B4 Lu1 Na1 Rh4 [F222] | DFT (r2SCAN) | unit cell volume 556.0 Å³ | number of atoms in the cell 40
Be2 Hg1 S5 Zn2 [P2/c] | r²SCAN+rVV10 | cell volume (Z = 4) 734.4 Å³
MgSnP2 [P-4m2] | DFT (r2SCAN) | unit cell volume (Z = 1) 99.60 Å³
alpha-NbPt3 | DFT (r2SCAN) | unit cell volume (8 atoms) 125.1 Å³ | volume per atom 15.64 Å³
Cl1 O4 Rb1 [I-42m] | rev-vdW-DF2 | unit cell volume 230.8 Å³ | number of formula units Z 2
Al1 B1 In1 P3 [Cm] | DFT-PBEsol | unit cell volume (12 atoms) 220.8 Å³
Ag3 Bi1 S4 [I-42m] | hybrid DFT (HSE06) | volume of the conventional unit cell (Z = 2) 405.4 Å³
Ge1 Pt2 Si1 Ti2 [P-4m2] | vdW-DF-C09 | unit cell volume 102.9 Å³ | number of formula units Z 1